First-principles data

| Formula | Space group | Functional | Remark | Result |
|---|---|---|---|---|
| Na2Y2O(BO3)2 | #14 | r2SCAN meta-GGA | - | unit cell volume 594.4 Å³; number of formula units Z 4 |
| GeC7 | P-43m | SevenNet-0 (machine-learned potential) | - | volume of the conventional unit cell 54.04 Å³; number of formula units Z 1 |
| cubic VO | - | r2SCAN+rVV10 | - | unit-cell volume 76.96 Å³; number of atoms in the cell 8 |
| Ba3S2Te | P-3m1 | DFT (PBEsol) | - | volume of the unit cell 209.7 Å³; number of formula units Z 1; volume per atom 34.95 Å³ |
| Zn2HfSiO6 | #146 | DFT (PBEsol) | - | unit cell volume (hexagonal axes) 298.1 Å³; number of atoms in the cell 30 |
| Pd-Au-Sn compound PdAuSn4 | #123 | DFT-LDA | - | unit cell volume 139.8 Å³; number of formula units Z 1; volume per atom 23.30 Å³ |
| Sr-Au-Sn compound Sr2Au6Sn | #225 | PET-MAD-S 1.6 (machine-learned potential) | - | volume of the conventional unit cell (36 atoms) 861.4 Å³ |
| Hg3S2Se | #156 | PET-MAD-S 1.6 (machine-learned potential) | - | volume of the conventional unit cell (Z = 2) 327.8 Å³; volume per atom 27.32 Å³ |
| C10H10Cl2N6O | #2 | r2SCAN+rVV10 | - | cell volume (Z = 2) 595.7 Å³; volume per atom 10.27 Å³ |
| yttrium hafnium germanide (YHf15Ge16) | #8 | r2SCAN meta-GGA | - | volume of the conventional unit cell (64 atoms) 1178 Å³ |
| Mg3ZnSi2O8 | Cm | DFT (PBEsol) | - | unit cell volume (28 atoms) 246.4 Å³ |
| Li3SbO4 | #15 | r2SCAN meta-GGA | - | unit cell volume 300.2 Å³; number of atoms in the cell 32 |
| titanium vanadium oxide (TiV2O5) | #9 | r2SCAN+U | - | unit cell volume 335.7 Å³; number of formula units Z 4 |
| half-Heusler ZrPtSn | - | HSE06 hybrid DFT | - | volume of the unit cell (12 atoms) 256.9 Å³ |
| FeSi-type RuSi | - | DFT (PBEsol) | - | unit cell volume 103.1 Å³; number of formula units Z 4; volume per atom 12.89 Å³ |
| yttrium scandium gallium nitride (YScGa2N4) | #119 | HSE06 hybrid DFT | - | cell volume 183.0 Å³; number of atoms in the cell 16; volume per atom 11.44 Å³ |
| Cr-Au compound CrAu5 | #10 | MACE-MPA-0 (machine-learned potential) | not the ground state | unit cell volume (6 atoms) 106.6 Å³ |
| GeClBr | #12 | r2SCAN+rVV10 | - | volume of the conventional unit cell 344.6 Å³; number of formula units Z 4 |
| fergusonite CeNbO4 | - | CHGNet 0.3.0 (machine-learned potential) | - | volume of the conventional unit cell 328.5 Å³; number of atoms in the cell 24; volume per atom 13.69 Å³ |
| indium gallium aluminum arsenide (In2Ga2Al3As7) | #160 | r2SCAN meta-GGA | - | unit-cell volume (hexagonal axes, Z = 3) 1024 Å³; volume per atom 24.39 Å³ |
| tungsten chromium oxide (WCrO4) | #71 | r2SCAN meta-GGA | - | unit-cell volume 125.8 Å³; number of formula units Z 2 |
| lithium ytterbium copper phosphide (LiYbCu2P2) | #164 | DFT (PBEsol) | - | unit cell volume 85.54 Å³; number of formula units Z 1; volume per atom 14.26 Å³ |
| La-Mg-Sn compound La3Mg7Sn4 | #12 | r2SCAN meta-GGA | - | unit cell volume 733.0 Å³; number of formula units Z 2 |
| CoS2 | Pa-3 | PBE+D3 | - | unit cell volume 160.4 Å³; number of formula units Z 4 |